First-principles data

With PET-MAD-S 1.6 (machine-learned potential), we obtain for SnSi₄C₅ in I4̄, no. 82 a unit-cell volume of 227.3 Å³, a number of formula units Z of 2 and a volume per atom of 11.36 Å³.
With r2SCAN, we obtain for ZnAg₄Pr in F4̄3m, no. 216 a unit cell volume (Z = 4) of 483.1 Å³.
With HSE06, we obtain for TlAg3CdTiO6 in P-6c2 a unit cell volume (Z = 2) of 353.8 Å³.
With r2SCAN-L, we obtain for In₂O₃ in R3̄, no. 148 a unit cell volume (hexagonal axes, Z = 6) of 409.4 Å³ and a volume per atom of 13.65 Å³.